Simulation summary

C2H5ClCuO4 in P21/c / r²SCAN+rVV10 shifted to the HSE06 gap / refractive index in the long-wavelength limit: 1.65 / high-frequency dielectric constant: 2.71 / n(589 nm): 1.67 / Δn (long-wavelength limit): 0.164 / birefringence (λ = 589 nm): 0.179 / V-number: 38
DyTmGeI2 in R3m / r²SCAN+rVV10 (remark: 4f levels left out) / exfoliation energy per unit area: 14.4 meV/Å^2 / energy cost per atom of exfoliating a layer: 43 meV/atom / vacuum level difference between the two sides of the monolayer: 0.07 eV / layer thickness between outermost atomic planes: 7.03 angstrom
Zr6PtGa in Pm-3, no. 200 / r2SCAN / average Bader volume of Zr: 18.1 Å3 / average Bader volume of Pt: 29.8 Å3 / average Bader volume of Ga: 25.0 Å3
Ag2SiO3 in P212121 / r²SCAN+rVV10 / E_form: -1.6 eV atom⁻¹